Formula  Space group  Theory  Result
β-Si3N4  P63/m  PBE+D3(BJ)  volume of the unit cell (Z = 2) 147.4 Å³
Mn9Cu2Al5  R-3m  r²SCAN  volume of the unit cell (hexagonal axes) 663.8 Å³; number of formula units Z 3
MnP-type nickel monosilicide  Pnma  OFR2  volume of the unit cell 94.94 Å³; number of atoms in the cell 8
GaAl2N3  C2/m  HSE  volume of the unit cell (24 atoms) 205.8 Å³; volume per atom 8.577 Å³
Sr3PrMg8(PO4)8  P1  GGA-PBEsol  volume of the unit cell 711.9 Å³; number of atoms in the cell 52; volume per atom 13.69 Å³
zinc-blende GaP  F-43m  PET-OMAD-S+D3(BJ) (machine-learned potential)  volume of the unit cell (8 atoms) 156.4 Å³
Cd3ZnSe4  P3m1  r²SCAN  volume of the unit cell 218.4 Å³; number of formula units Z 1
kamiokite (Fe2Mo3O8)  -  r²SCAN  volume of the unit cell 286.3 Å³; number of atoms in the cell 26
Zr3TaN4  Pm-3m  r2SCAN+rVV10  volume of the unit cell (Z = 1) 92.72 Å³; volume per atom 11.59 Å³
Sr2Hg4TlSn  P4/mmm  r²SCAN  volume of the unit cell (8 atoms) 219.4 Å³
InAl6Sb3As4  C2/m  r²SCAN  volume of the unit cell 591.7 Å³; number of atoms in the cell 28
NiCu3  Pmmn  r²SCAN  volume of the unit cell (8 atoms) 89.20 Å³